Computed values

SnGe7 (I-42m, tetragonal) was studied in PET-OMat-S (machine-learned potential), where its unit cell volume equals 327.8 Å³, its number of formula units Z equals 2 and its volume per atom equals 20.49 Å³.
Within DFT-r2SCAN, MgNi2P4 (Fddd, orthorhombic) is found to have a unit cell volume of 870.8 Å³ and a number of formula units Z of 8.
HfMoN2 (P-3m1) was studied in PET-OMAD-S (machine-learned potential), where its unit cell volume (4 atoms) equals 42.88 Å³.
Within vdW-DF3-opt2, ScHfAu4Si2 (Amm2, orthorhombic) is found to have a cell volume V of 279.2 Å³ and a number of atoms in the cell of 16.
HfHgS2 (R-3m) was studied in PET-OMAD-S (machine-learned potential), where its unit cell volume (hexagonal axes) equals 283.4 Å³ and its number of atoms in the cell equals 12.
Within DFT-r2SCAN, Co3RuS8 (R-3) is found to have a unit-cell volume (hexagonal axes, 36 atoms) of 516.2 Å³ and a volume per atom of 14.34 Å³.
Within r²SCAN+D3(BJ)-ATM, KLaHf2O6 (P4/mmm, tetragonal) is found to have a volume of the conventional unit cell (10 atoms) of 137.6 Å³.
Ge3Si (P63mc, hexagonal) was studied in SevenNet-0 (machine-learned potential), where its volume of the unit cell equals 181.6 Å³ and its number of formula units Z equals 2.
Within N12, delafossite PdCoO2 is found to have a unit cell volume (hexagonal axes) of 121.4 Å³ and a number of atoms in the cell of 12.
Within DFT-PBEsol, Zr5Tl (Amm2, orthorhombic) is found to have a unit cell volume of 267.5 Å³, a number of formula units Z of 2 and a volume per atom of 22.30 Å³.
Pr6Dy9H4O15F11 (Amm2, orthorhombic) was studied in DFT-r2SCAN, where its volume of the unit cell (90 atoms) equals 1138 Å³.
KUAsS (P4/nmm, tetragonal) was studied in DFT-r2SCAN, where its conventional cell volume equals 280.7 Å³ and its number of atoms in the cell equals 8.